r2SCAN+rVV10 with HSE06 band edges predicts that K2SnCl6(100) covered by MgTa2O6(101) has a band offset VBM(film) − VBM(substrate) of -0.52 eV and a band offset CBM(film) − CBM(substrate) of 0.23 eV.
r2SCAN shifted to the HSE06 gap predicts that CdZn2(BO3)2 (P1) has a n(589 nm) at 47° from the b axis of 1.71, a refractive index at 589 nm at 42° to the c axis of 1.80 and a refractive index at 589 nm for light polarized at 40° to a of 1.81.
r2SCAN with HSE06 band edges predicts that Pm on Zn's site in ZnBe2S3 (Fdd2) (remark: further charges may be stable) has a zero-phonon line for hole capture in charge state 0 of 3.21 eV, a dFC (hole capture, initial charge state 0) of 0.32 eV, an avg. phonon energy (h⁺ capture at q = 0) of 42 meV, a classical hole capture barrier (q = 0) of 6.51 eV, a luminescence peak if a centre of charge 0 captures a hole radiatively of 2.89 eV and a full width at half maximum of the emission band at room temperature for hole capture at charge 0 of 0.33 eV.
r2SCAN+U gives Ag2PbMnF8 (P2/m) a zz component of the Ag electric-field-gradient tensor in its principal axis system of 9.90 ×10²¹ V/m², an asymmetry parameter of the electric field gradient at Ag of 0.00, a zz component of the Pb electric-field-gradient tensor in its principal axis system of -20.4 ×10²¹ V/m², an asymmetry parameter of the electric field gradient at Pb of 0.41, a zz component of the Mn electric-field-gradient tensor in its principal axis system of -2.66 ×10²¹ V/m² and an asymmetry parameter of the electric field gradient at Mn of 0.58.
r2SCAN predicts that SrAg2Au4 (I4/mmm) has an Ag–Ag nearest-neighbor distance of 2.71 angstrom, an Au–Au nearest-neighbor distance of 2.83 angstrom and a nearest-neighbour bond length d(Sr–Au) of 3.12 angstrom.
r2SCAN predicts that Ag2ScF5 (Pnma) has an elastic stiffness constant C11 of 88.1 GPa, an elastic stiffness constant C12 of 58.4 GPa, an elastic stiffness constant C13 of 53.6 GPa, an elastic stiffness constant C22 of 129 GPa, an elastic stiffness constant C23 of 65.9 GPa and an elastic stiffness constant C33 of 85.3 GPa.
HSE06 gives Hf2TiSiO8 (P2/m) (at 3 GPa) a calculated direct band gap of 3.880 eV.
HSE06 gives C2H9AgN2O2 (P2_1/c) a calculated minimum direct band gap of 4.52 eV and a calculated band gap with SOC of 4.51 eV.
r2SCAN predicts that ReSi2O3(PO4)3 (P-1) has a density-of-states mass of conduction electrons of 10 m0, a Nc at room temperature of 8.5e+20 per cm³, an energy difference between the first and second conduction bands of 0.35 eV, a hole mass of 7.8 m0, a mh* (DOS) of 7.7 m0 and an effective density of states at the valence band edge at room temperature of 5.4e+20 per cm³.
r2SCAN+rVV10 gives Na3Er3ThTe8 (R-3m) a V/N of 32.7 Å^3/atom.
r2SCAN+U gives EuIrAgH6 (F-43m) a mean combined spin moment of each Eu atom and the polarization it induces of 7 μB.
r2SCAN+U predicts that TiNb3O6 (R-3) (at 600 K) has a grain-interior phonon thermal conductivity parallel to a at 100 nm grain size of 3.5 W/m·K, a κL ∥ b (within one 100 nm grain) of 3.5 W/m·K and an intragrain lattice thermal conductivity along c for a grain size of 100 nm of 4.1 W/m·K.
r2SCAN predicts that Ru2AlSn (Fm-3m) has a calculated band gap with SOC of 0.00 eV.
r2SCAN+U predicts that Mg3Ni5O8 (R-3m) has a bulk modulus B of 191 GPa.
r2SCAN predicts that K3Tb(PO4)2 (P2_1/m) (at 600 K) has a third- to second-order force ratio F3/F2 in percent at classical thermal displacements of 20, a four-phonon scattering as a percentage of all scattering of heat-carrying phonons of 24 and a coherence contribution to lattice thermal conductivity in percent of 49.
LDA predicts that SiSe2 (I-42d) (at 6 GPa) has a calculated band gap of 1.71 eV. Measurements on SiSe2 (phase not stated) at ambient pressure find a band gap of 2.4 eV.